Simulation summary

[BEEF-vdW] Sn₂P₂Te₅ (space group P3̄m1, No. 164): unit cell volume = 268.8 Å³, number of atoms in the cell = 9, volume per atom = 29.87 Å³
[DFT (PBE)] ZrTiO₄ (space group I4̄m2, No. 119): unit cell volume = 157.4 Å³, number of atoms in the cell = 12, volume per atom = 13.12 Å³
[DFT (r2SCAN)] HfZrAuIn (space group P4mm, No. 99): unit cell volume = 81.76 Å³, number of atoms in the cell = 4, volume per atom = 20.44 Å³
[SevenNet-l3i5 (machine-learned potential)] Mg4CGe (space group P4/mmm): unit cell volume = 104.7 Å³, number of formula units Z = 1
[DFT (PBE)] SrPtIn2 (space group Cmcm): unit cell volume (16 atoms) = 403.3 Å³
[DFT (r2SCAN)] Mn2FeB2 (space group P4/mbm): unit cell volume = 89.30 Å³, number of atoms in the cell = 10
[DFT (PBE)] PdPtGeSi (space group Pm, No. 6): unit cell volume (Z = 2) = 128.0 Å³, volume per atom = 16.00 Å³
[DFT (PBEsol)] Pb (space group Fm-3m): unit cell volume (4 atoms) = 120.4 Å³
[DFT (PBE)] Hf₃NbFe₈ (space group P3m1, No. 156): unit cell volume (Z = 1) = 166.3 Å³
[PET-OMat-S (machine-learned potential)] NiCuAl4 (space group P3m1): unit cell volume (6 atoms) = 84.97 Å³
[r2SCAN+SOC] BaIrPb (space group P4/nmm): unit cell volume = 177.9 Å³, number of formula units Z = 2, volume per atom = 29.64 Å³
[PET-OMat-S (machine-learned potential)] Rh2MnGa (space group Fm-3m): unit cell volume = 221.2 Å³, number of atoms in the cell = 16
[DFT (r2SCAN)] Ca2ZnO3 (space group C2/m): unit cell volume (Z = 4) = 295.6 Å³
[DFT (r2SCAN)] PtPdAl₂ (space group Fm3̄m, No. 225): unit cell volume (16 atoms) = 228.7 Å³
[DFT (PBEsol)] Sc₆Fe₃Zn₃B₂C (space group C2/m, No. 12): unit cell volume (30 atoms) = 457.8 Å³
[r2SCAN+rVV10] Ba₂YBiO₆ (space group C2/m, No. 12): unit cell volume = 314.0 Å³, number of atoms in the cell = 20